First-principles data

Sn2CO6 (C222, #21) by r²SCAN+D3(BJ)-ATM => volume of the conventional unit cell (18 atoms) 292.7 Å³
HgTl4P4Te (R3m, #160) by DFT (LDA) => unit-cell volume (hexagonal axes, Z = 3) 841.8 Å³
RaAg2 (P6/mmm, #191) by DFT (r2SCAN) => conventional cell volume 95.04 Å³, number of atoms in the cell 3
Au7Ag2In2 (Immm, #71) by DFT-PBEsol => unit cell volume 404.5 Å³, number of formula units Z 2
In5AlSb6 (R3) by MACE-MPA-0 (machine-learned potential) => cell volume (hexagonal axes, 36 atoms) 1256 Å³, volume per atom 34.90 Å³
YAg2GaS4 (I-4, #82) by DFT-PBEsol => cell volume V 371.3 Å³, number of atoms in the cell 16
Gd2O2Te (gadolinium oxytelluride) (I4/mmm, #139) by DFT (r2SCAN) => unit cell volume 198.1 Å³, number of atoms in the cell 10
CrNiSe2 (P-31m) by DFT-PBEsol (remark: not the ground state) => unit cell volume (12 atoms) 189.7 Å³
CsGdIn7Ga3Te12 (I222, #23) by r²SCAN+rVV10 => conventional cell volume 1567 Å³, number of atoms in the cell 48
IrPd2Al4 (Cmmm) by DFT-PBEsol => volume of the unit cell 211.6 Å³, number of formula units Z 2, volume per atom 15.11 Å³
Mg4NiPt15 (P4/mmm, #123) by DFT (r2SCAN) => unit cell volume (20 atoms) 299.6 Å³
NdYTe3 (Cmcm, #63) by DFT (r2SCAN) => volume of the unit cell (Z = 4) 669.2 Å³